Computed values

PET-MAD-S 1.6+D3(BJ) (machine-learned potential) predicts that C10F8 (space group P21/c) has a conventional cell volume of 433.5 Å³ and a number of formula units Z of 2. WC gives tetragonal GaIn3Sb4 (space group I-42m) a conventional cell volume of 537.3 Å³ and a number of atoms in the cell of 16. vdW-DF-cx gives hexagonal TaPbS2 (space group P63/mmc) a conventional cell volume (8 atoms) of 171.6 Å³ and a volume per atom of 21.45 Å³. HSE06 hybrid DFT predicts that tetragonal CoRhW2 (space group P4/mmm) has a conventional cell volume of 54.39 Å³, a number of atoms in the cell of 4 and a volume per atom of 13.60 Å³. HSEsol gives orthorhombic KCs3H4 (space group Cmmm) a conventional cell volume of 459.8 Å³, a number of formula units Z of 2 and a volume per atom of 28.73 Å³. MACE-MPA-0 (machine-learned potential) gives tetragonal Pd2PtFe9 (space group P4/mmm) a conventional cell volume (Z = 1) of 156.3 Å³. OFR2 gives orthorhombic ZnHgCd2Se2S2 (space group Pmm2) a conventional cell volume of 201.3 Å³ and a number of formula units Z of 1. optB88-vdW gives tetragonal Al5Co2Ru3 (space group P4/mmm) a conventional cell volume of 128.1 Å³ and a number of formula units Z of 1. PET-MAD-S 1.6 (machine-learned potential) predicts that rhombohedral W2ZrN3 (space group R32) has a conventional cell volume (hexagonal axes) of 386.7 Å³ and a number of atoms in the cell of 36. vdW-DF-cx gives zero-dimensional perovskite tetracesium lead hexabromide (space group R-3c) a conventional cell volume (hexagonal axes, 66 atoms) of 2759 Å³ and a volume per atom of 41.81 Å³. GGA-PBE gives monoclinic NbTaY2O8 (space group P2) a conventional cell volume of 150.4 Å³, a number of formula units Z of 1 and a volume per atom of 12.53 Å³. r²SCAN+rVV10 predicts that Ti5Zr (space group P-62m) has a conventional cell volume of 109.1 Å³ and a number of formula units Z of 1.